DFT results

molybdenum zinc boride Mo4ZnB4 (P-4m2) by r2SCAN+rVV10 => unit cell volume (18 atoms) 191.9 Å³